DFT results

[r2SCAN+rVV10] Cu12Cd6Sn5MoTe18Se5Br (space group P1): unit cell volume (48 atoms) = 1356 Å³